DFT-r2SCAN gives B2 CoAl [Pm-3m] a conventional cell volume of 22.45 Å³ and a number of formula units Z of 1.